First-principles data

Formula; Symmetry; Method; Remark; Result
Ba₂ZrSnO₆; P4/mmm; MACE-MPA-0 (machine-learned potential); -; unit-cell volume (10 atoms) 150.5 Å³
PtSi; Pmmn; DFT-r2SCAN; -; unit-cell volume (4 atoms) 59.92 Å³
Sr2FeRuO6; P4/mmm; DFT-r2SCAN; -; unit-cell volume (Z = 1) 119.5 Å³
YReB₄; Cmmm; DFT-PBE; -; "unit-cell volume (Z = 4) 249.1 Å³; volume per atom 10.38 Å³"
Cs₃Cu₂O₄; Cmcm; r2SCAN+rVV10; -; "unit-cell volume 710.6 Å³; number of formula units Z 4"
CaTaWC; P4/nmm; DFT-r2SCAN; -; "unit-cell volume (Z = 2) 136.0 Å³; volume per atom 17.00 Å³"
InGa₃N₃As; Amm2; DFT-r2SCAN; -; "unit-cell volume 238.3 Å³; number of formula units Z 2"
Cs₆OBr₄; R3̄c; SCAN; -; "unit-cell volume (hexagonal axes) 2835 Å³; number of atoms in the cell 66"
TiMoSe₄; P6̄m2; GFN1-xTB (tight binding); doubtful: it relaxed to a cell whose proportions differ from the given one's by over 8%; "unit-cell volume (Z = 1) 119.0 Å³; volume per atom 19.84 Å³"
Tl4GeO4; I41/a; DFT-r2SCAN; -; "unit-cell volume 832.0 Å³; number of atoms in the cell 36"
Sr₂Pt₂Al₃GaSi₂; C2; DFT-r2SCAN; -; "unit-cell volume 392.8 Å³; number of formula units Z 2"
Sr3Nb2O7; I4/mmm; r2SCAN+rVV10; -; "unit-cell volume 332.9 Å³; number of formula units Z 2"